We ran r2SCAN with HSE06's shift on amorphous Si32Ge25Se43 (remark: a learned potential made the glass) and found that its refractive index at 1550 nm is 2.996.
We ran r2SCAN with HSE06's shift on amorphous Ge9Sb5Te86 (remark: a learned potential made the glass) and found that its refractive index at 1550 nm is 4.848.
We ran r2SCAN with HSE06's shift on Sb₀.₄Se₀.₆ glass (remark: a learned potential made the glass) and found that its refractive index at 1550 nm is 3.295.
We ran r2SCAN with HSE06's shift on amorphous Sb39Ge5Se56 (remark: a learned potential made the glass) and found that its refractive index at 1550 nm is 3.381.
When amorphous Ge36As34Te30 is calculated with r2SCAN with HSE06's shift (remark: a learned potential made the glass), the refractive index at 1550 nm is 4.532.
When Sb₄₂Se₃₆Ge₂₂ glass is calculated with r2SCAN with HSE06's shift (remark: a learned potential made the glass), the refractive index at 1550 nm is 4.494.
When As₂₈Se₂₈Te₂₄Ge₂₀ glass is calculated with r2SCAN with HSE06's shift (remark: a learned potential made the glass), the refractive index at 1550 nm is 3.452.
We ran r2SCAN with HSE06's shift on Se₆₈Sb₁₆Si₁₆ glass (remark: a learned potential made the glass) and found that its refractive index at 1550 nm is 2.614.
We ran r2SCAN with HSE06's shift on amorphous Ge17Sn14Se69 (remark: a learned potential made the glass) and found that its refractive index at 1550 nm is 2.666.
When Se₅₅Ge₂₂As₁₃S₁₀ glass is calculated with r2SCAN with HSE06's shift (remark: a learned potential made the glass), the refractive index at 1550 nm is 2.488.
When amorphous Si15As6Se79 is calculated with r2SCAN with HSE06's shift (remark: a learned potential made the glass), the refractive index at 1550 nm is 2.408.
When Ge₄₂S₃₈As₂₀ glass is calculated with r2SCAN with HSE06's shift (remark: a learned potential made the glass), the refractive index at 1550 nm is 3.342.